DFT results

Task: estimate the r2SCAN+D4 result for Li2CuGaF6 [Pnnm, no. 58].
Answer: magnetic moment 0.00 Bohr magnetons per atom

Q: What does LDA give for PbHgSe2 [C2/m, no. 12] (remark: doubtful: it includes the strain energy of another functional's geometry)?
A: The ΔH_f is -0.38 eV atom⁻¹.

Q: What does PBEsol give for NaHgSe [C2/m, no. 12] (remark: doubtful: it relaxed to a cell whose proportions differ from the given one's by over 8%)?
A: The ΔH_f is -0.56 eV atom⁻¹.

Task: estimate the the Boltzmann equation for a metal (r2SCAN, scaled by Ziman's formula, with PBEsol's spin-orbit correction) result for Sc4Sb3Te [Cmmm, no. 65].
Answer: phonon-limited resistivity at 77 K from the Ziman formula (r2SCAN, including any spin-orbit correction) 2.75 uOhm cm

Q: What does r²SCAN give for CaAu8Ga2 [C2/m]?
A: The interband imaginary permittivity ε″ at 3 eV is 6.8 and the interband imaginary permittivity ε″ at 5 eV is 5.4.

Task: estimate the r²SCAN result for Hf3Ti7Ga3Sb3 [P-62m, no. 189].
Answer: mean interband ε″ (800–2500 nm) 32

Q: What does evGW0@r2SCAN give for BaLi4Sb2 [R-3m] (+6.75% shear strain between [0001] and [11-20])?
A: The onset energy of strong light absorption (abs. coeff. 10/μm) is 2.282 eV, the optical reflectivity at a wavelength of 589 nm is 31.80 %, the refractive index n (λ = 589 nm) is 3.583, the 589 nm extinction coefficient is 0.096, the refractive index n (λ = 193 nm) is 1.132 and the 193 nm extinction coefficient is 2.135.

Task: estimate the r2SCAN shifted to the HSE06 gap result for K3SmTb2O6 [C2/m, no. 12].
Answer: long-wavelength refractive index 1.82, ε_∞ 3.30, refractive index n (λ = 589 nm) 1.85, long-wavelength refractive-index anisotropy 0.080, 589 nm birefringence 0.086 and Abbe number (ν_d) 40

Q: What does r2SCAN+U+rVV10 give for Mo3SeCl7 [P3m1, no. 156]?
A: The computed direct band gap is 2.90 eV.

Task: estimate the strained cells' levels (r2SCAN, without spin-orbit coupling) result for CsTeSe3 [P2_1/c, no. 14].
Answer: DP constant for holes 1.1 eV

Task: estimate the r2SCAN + spin-orbit coupling result for hole transport in molybdenum trioxide (MoO3) [Pc, no. 7].
Answer: highest power factor normalised by the relaxation time at 300 K 16 ×10¹⁰ W/(m K² s), highest power factor normalised by the relaxation time at 600 K 41 ×10¹⁰ W/(m K² s) and highest power factor normalised by the relaxation time at 900 K 51 ×10¹⁰ W/(m K² s)

Q: What does r2SCAN-L give for Mo6Ge2P [P-62m, no. 189] (remark: doubtful: it includes the strain energy of another functional's geometry)?
A: The ΔH_f is -0.13 eV atom⁻¹.

Task: estimate the r2SCAN+rVV10 with HSE06 band edges result for a native calcium interstitial (Ca_i) in rocksalt calcium selenide (at the defect's most favorable μ limit) (remark: further charges may be stable).
Answer: midgap formation energy 2.17 eV

Q: What does HLE17 give for LaAu2BiS4 [P2/m]?
A: The computed minimum vertical band gap is 0.665 eV.

Task: estimate the r2SCAN with independent particles and G0W0's gap, at 589 nm result for rocksalt calcium sulfide [Fm-3m, no. 225] (r²SCAN-relaxed geometry).
Answer: n 2.07 and linear birefringence 0.000

Q: What does optB88-vdW give for HfZrN2(11-20) surface [P-6m2, no. 187] (film thickness 4.7 Å)?
A: The WF is 3.82 eV.

Q: What does HSE06 + spin-orbit coupling give for Sb2TeSe2 [R-3m, no. 166]?
A: The undoped a-axis Seebeck coefficient at 300 K is -321 uV/K.

Task: estimate the PBEsol result for NiPtAl4 [P4/mmm, no. 123] (1/1 superlattice).
Answer: DOS within ~0.4 eV of E_F 0.418 states/eV per atom

Task: estimate the r2SCAN+rVV10 with HSE06 band edges result for an orthorhombic CaH2 (011)/cubic RbF (100) heterostructure.
Answer: VBO (film − the substrate) 4.05 eV and CBO (film − the substrate) 0.44 eV

Q: What does sX-LDA give for a two-dimensional structure of Pb2Bi2S5?
A: The computed minimum vertical band gap is 1.162 eV.

Q: What does r²SCAN give for Zr5Pb3Sb [P6_3/mcm, no. 193]?
A: The DOS within ~0.4 eV of E_F is 0.469 states/eV per atom.

Q: What does r2SCAN+rVV10 give for AgCuSiTe3 [P2_1/m, no. 11]?
A: The ΔH_f is 0.06 eV atom⁻¹.

Q: What does r2SCAN+U+rVV10 give for α-VO(HPO4)·2H2O?
A: The electron occupation of the 3d subshell per vanadium atom is 3.0, the DOS-weighted average of E − E_VBM over occupied V 3d states is -3.25 eV, the electron occupation of the 1s subshell per hydrogen atom is 0.4, the DOS-weighted average of E − E_VBM over occupied H 1s states is -8.29 eV, the electron occupation of the 3p subshell per phosphorus atom is 1.1 and the DOS-weighted average of E − E_VBM over occupied P 3p states is -6.45 eV.

Q: What does r2SCAN+rVV10 give for P-3m1 HfTe2(0001) on Pm-3m NiAl(110), fit 2?
A: The W_sep is 0.541 J m-2, the shortest nearest-neighbour distance across the interface is 2.66 Å and the contact potential difference Φ(film) − Φ(substrate) is 0.0507 eV.

Task: estimate the r²SCAN result for CdSnAsSb [Cm, no. 8].
Answer: DOS within ~0.4 eV of E_F 0.073 states/eV per atom

Q: What does r²SCAN give for Li4SrP2 [R-3m, no. 166]?
A: The average phonon frequency of the Li atoms is 340 cm⁻¹, the average phonon frequency of the Sr atoms is 108 cm⁻¹ and the average phonon frequency of the P atoms is 214 cm⁻¹.

Task: estimate the r2SCAN+U result for CoSnF6 [R-3, no. 148].
Answer: effective mass of holes in the a–b plane 36 m₀

Task: estimate the HSE06 result for C3H5F5N2O2V2 [P2_1, no. 4].
Answer: computed energy gap 4.38 eV

Task: estimate the r²SCAN result for Hf5TaRh4 [P4/mmm, no. 123].
Answer: interband imaginary permittivity ε″ at 3 eV 10 and interband imaginary permittivity ε″ at 5 eV 12

Q: What does HSE06 give for the arsenic–arsenic complex (As_Ga–As_Ga) in ZB gallium arsenide (remark: the host may rearrange around As_Ga–As_Ga(0))?
A: The pairing energy for As_Ga⁰ + As_Ga⁰ -> (As_Ga–As_Ga)⁰ (positive means attraction) is 0.36 eV.

Task: estimate the r2SCAN+U result for LaFe2SnO6 [P1, no. 1].
Answer: ΔE_hull 86 meV atom⁻¹, theoretical density 6.24 g/cc and E_form (SOC) -2.233 eV atom⁻¹

Task: estimate the r²SCAN result for YZrGe [P4/nmm, no. 129].
Answer: electron occupation of the 4d subshell per yttrium atom 1.9, DOS-weighted average of E − E_F over occupied Y 4d states -1.88 eV, electron occupation of the 4d subshell per zirconium atom 3.1, DOS-weighted average of E − E_F over occupied Zr 4d states -1.42 eV, electron occupation of the 4s subshell per germanium atom 1.4 and DOS-weighted average of E − E_F over occupied Ge 4s states -8.48 eV